Computed values

With r2SCAN+rVV10, we obtain for Cs3U2NpSe9 (P-3m1) a total spin moment of 4.13 μB per formula unit.

With r2SCAN+rVV10, we obtain for Y3CrO4Se2 (P-3m1) (remark: the magnetic order is undecided) a total spin moment of 3.0 μB per formula unit.